When BaIn2Te4 (space group I4/m) is calculated with r2SCAN+rVV10, the V_zz(Ba) is 16.7 ×10²¹ V/m², the (V_xx − V_yy)/V_zz at the Ba site is 0.00, the Ba quadrupolar coupling constant C_Q (absolute value) is 95.2 MHz, the highest Ba NQR frequency is 47.6 MHz, the V_zz(In) is -0.185 ×10²¹ V/m² and the (V_xx − V_yy)/V_zz at the In site is 0.00. We ran r2SCAN on GdNbO4 (space group P2/c) (at 600 K) and found that its upper cut-off frequency enclosing 50% of the integrated spectral thermal conductivity κ(ω) for 100 nm grains is 85 1/cm and its upper cut-off frequency enclosing 90% of the integrated spectral thermal conductivity κ(ω) for 100 nm grains is 435 1/cm. We ran r2SCAN+rVV10 on C5H11NO (space group #43) and found that its effective mass of electrons is 3.70 m_0. We ran HISS on a (010) surface slab of ferrous pyrophosphate (Fe2P2O7) (around 12 Å in thickness) and found that its calculated VBM–CBM gap is 4.88 eV. When Cs3Ru2OCl10 (space group #139) is calculated with r2SCAN+rVV10, the nearest-neighbour Ru–O distance is 1.81 angstrom, the nearest-neighbour Ru–Cl distance is 2.34 angstrom and the nearest-neighbour Cs–Cl distance is 3.42 angstrom. We ran r2SCAN on Sc3Ru2Zn (space group P-3m1) and found that its average Sc Bader charge is 1.48 e, its average Ru Bader charge is -1.78 e and its average Zn Bader charge is -0.87 e. When F_i in amorphous Ge33.33O66.67 (at.%) (mean value for the sites sampled) is calculated with HSE06 (remark: this method missed its lab check; a learned potential made the glass), the vertical level position in the gap measured from E_V, charge change 0 to -1 is 4.23 eV and the vertical trap depth below the conduction band edge for q = 0 → -1 is 0.99 eV. We ran r2SCAN on Sr12Au6In (space group #204) and found that its electronic DOS at the Fermi energy is 0.81 per eV per atom.